DFT results

| compound | symmetry | system | functional | calculated E_gap [eV] | measured |
|---|---|---|---|---|---|
| Pb₅SeS₄ | C2/m, no. 12 | - | r²SCAN+rVV10 | 0.6 | - |
| NbRu5Al4 | P4/mmm | at 3 GPa | LAK | 0.0 | - |
| ZnAl₂Se₄ | I4̄2m, no. 121 | - | HSE | 3.1 | ZnAl2Se4 (I-4): band gap 3.5 eV (single crystal, 298 K) |
| CsKLi₄Sb₂ | Pmm2, no. 25 | - | HSE | 1.3 | - |
| La₆AuIn₂ | P6̄2m, no. 189 | - | GGA-PBEsol | 0.0 | - |
| Li₂ClI | I4̄2d, no. 122 | -1.5% biaxial strain in the (001) plane | PBE0 | 6.3 | - |
| CaAg₂(CO₃)₂ | P3̄, no. 147 | - | HSE | 3.9 | - |
| C8H13CuN5O7 | P-1 | - | r²SCAN+rVV10 | 1.9 | - |
| TaNbCSe2 | P3m1 | - | r²SCAN+rVV10 | 0.0 | - |
| SrIn4S7 | Pmmn | - | HSE | 2.5 | - |
| Mo₂SSeTe₂ | P3m1, no. 156 | - | HSE06+D3(BJ) | 0.7 | - |
| LiSc2S3 | P-3m1 | - | r²SCAN | 0.0 | - |